formula; space group; case; theory; mean phonon thermal conductivity κ_ph at room temperature calculated using r2SCAN with van der Waals corrections [W/(m K)]; smallest principal value of the lattice thermal conductivity tensor at room temperature from the Boltzmann transport equation with r²SCAN [W/(m K)]; ratio of largest to smallest principal lattice thermal conductivity at room temperature from the phonon Boltzmann equation at the r²SCAN level; mean ratio of phonon line width to phonon frequency at room temperature (DFT-BTE, r2SCAN) [%]; coherence fraction κ_C/(κ_P + κ_C) at room temperature from r2SCAN BTE calculations [%]
monoclinic Cs₄GeSnTe₈Zn₂; Cc; temperature: 300; Boltzmann equation in r²SCAN+rVV10; 0.27; 0.18; 1.73; 5.70; 49.48